{"formula": "cadmium chromium sulfide thiospinel", "xc": "r2SCAN", "energy of formation [eV/atom]": -1.01}
{"formula": "Cu2MoS4", "sg": "P-42m", "xc": "HSE06 + SOC", "undoped conductivity over relaxation time (900 K) [×10¹⁸ per Ω m s]": 0.00015}
{"formula": "Al1 Ni2 V1", "sg": "Fm-3m", "xc": "r2SCAN", "bulk modulus [GPa]": 201}
{"formula": "Cd2 Ga1 Li1 Se4", "sg": "I-42m", "xc": "MACE-MPA-0+D3(BJ) (machine-learned potential)", "bulk modulus [GPa]": 43}
{"formula": "Sn2 Ta3 V3", "sg": "R32", "xc": "r2SCAN + SOC", "magnetic anisotropy constant [MJ/m³]": 0.16, "magnetic anisotropy energy [meV per magnetic atom]": 0.046}
{"formula": "Cu2 Mg1 Se1 Sn1 Te3", "sg": "Cm", "xc": "PET-OMat-S (machine-learned potential)", "energy of formation [eV/atom]": -0.36}
{"formula": "Mg3 Mn1 O4", "sg": "Cmmm", "xc": "r2SCAN+U", "net moment [μB/atom]": 0.00}
{"formula": "rhombohedral boron monosulfide", "case": "H(i) center", "xc": "HSE06", "remark": "further charges may be stable", "transition level above valence band (+1/-1) [eV]": 1.67, "transition level below conduction band (+1/-1) [eV]": 1.28}
{"formula": "Au2 Rh2 Zn3", "sg": "R-3m", "xc": "r2SCAN", "colour CIELAB (L*)": 81, "colour CIELAB (a*)": 1, "colour CIELAB (b*)": 1, "colour CIELAB (C*)": 2}
{"formula": "AlInAs2(100) [zincblende (110)]/InGaAs2(100) [zincblende (110)] interface", "xc": "r2SCAN+rVV10", "remark": "not checked against measurements", "valence offset (film less substrate) [eV]": -0.25, "conduction offset (film less substrate) [eV]": 0.65}
{"formula": "Cs2PaUO6", "sg": "Fm-3m", "xc": "r2SCAN", "nearest neighbours (U–O) [Å]": 2.19, "nearest neighbours (Pa–O) [Å]": 2.21, "nearest neighbours (Cs–O) [Å]": 3.12}
{"formula": "iron ditelluride", "sg": "C2/m", "xc": "r2SCAN", "states at Fermi level with spin-orbit coupling [per eV per atom]": 0.50}